| Compound | Symmetry | System | Method | Remark | Surface energy [J/m²] |
|---|---|---|---|---|---|
| Tl2Ge2O7 | C2/m | (111) surface | DFT-r2SCAN | - | 0.9 |
| Sr5InGe2 | I4/mcm | (001) surface, ending in half a plane of In over 2 Sr | DFT-r2SCAN | - | 0.6 |
| GeK2S4Zn(100) | C2/c, #15 | - | DFT-r2SCAN | - | 0.1 |
| Y4MgIrSi2 | I4/mcm | (110) surface | DFT-r2SCAN | - | 1.1 |
| As2Ba2Ca(141) | Ibam, #72 | - | r2SCAN+rVV10 | - | 0.7 |
| AsIn2P(110) | Pmn21, #31 | 8.2 Å film | DFT-r2SCAN | - | 0.8 |
| SiTe2Y3(105) | Immm, #71 | - | r2SCAN+rVV10 | - | 0.8 |
| Al2Si2O7 | P-31m | (11-20) surface | DFT-r2SCAN | - | 1.6 |
| FeMn2O6Ta(0001) | R3, #146 | - | r2SCAN+U | may be polar | 1.0 |
| A15 AsV3(100) | - | - | DFT-r2SCAN | - | 2.5 |
| Ag2GeTe4Zn(110) | I-4, #82 | - | DFT-r2SCAN | - | 0.4 |
| Br5Cs2Ni(100) | I4mm, #107 | 11.3 Å film | DFT-HSE06 | doubtful: it includes the strain energy of another functional's geometry | 0.1 |
| Sc3Fe7B2 | R-3m | (11-26) surface | DFT-r2SCAN | - | 2.3 |
| Sr2Sn(OH)8 | P21/c | (100) surface | r2SCAN+rVV10 | - | 0.5 |
| GeOs4Ti3(211) | Im-3m, #229 | - | DFT-PBEsol | - | 3.1 |
| AgBa2P(0001) | R-3m, #166 | - | DFT-r2SCAN | may be polar | 0.6 |